formula & symmetry & theory & result \\
\hline
ordered In$_{0.5}$Al$_{0.25}$Ga$_{0.25}$P & Cm & GGA-PBEsol & volume of the unit cell 726.0 Å³; number of atoms in the cell 32 \\
AlAsBSb & R3m & WC & volume of the unit cell (hexagonal axes, Z = 3) 246.5 Å³ \\
CSi3 & Pmmn & r²SCAN & volume of the unit cell 118.4 Å³; number of formula units Z 2 \\
Cl$_{6}$Cs$_{2}$CuSc & P-3m1 & GGA-PBE & volume of the unit cell 292.0 Å³; number of atoms in the cell 10 \\